Computed values

formula & space group & system & method & remark & result \\
\hline
monoclinic HfO2 & P21/c, No. 14 & Ba–Ca complex (Ba(Hf)–Ca(Hf)) & HSE06 & the host may rearrange around Ba_Hf–Ca_Hf(0); the host may rearrange around Ba_Hf(0); the host may rearrange around Ca_Hf(0) & binding energy (positive if they attract) (Ba_Hf(0) + Ca_Hf(0) → Ba_Hf–Ca_Hf(0)) 1.70 eV \\
baddeleyite (ZrO2) & - & Ge–Sc complex (Ge(Zr)–Sc(Zr)) & HSE06 & the host may rearrange around Ge_Zr–Sc_Zr(+1) & binding energy (positive if they attract) (Ge_Zr(+1) + Sc_Zr(0) → Ge_Zr–Sc_Zr(+1)) 0.32 eV \\